{"formula": "K2PdCd2Cl8", "sg": "C2/m", "xc": "hybrid DFT (HSE06)", "theoretical band gap [eV]": 3.41}
{"formula": "Mn15O20Br6", "sg": "Fm-3m", "case": "T = 600 K", "xc": "r²SCAN+U", "remark": "These force constants put the top of the spectrum at 667 cm⁻¹, where frozen waves give 708, so the fit is doubtful", "third-order force as a percentage of the second-order force for classical thermal displacements": 21, "percentage of the inverse lifetime of heat-carrying phonons due to four-phonon collisions": 8, "percentage of lattice thermal conductivity from wave-like tunnelling": 19}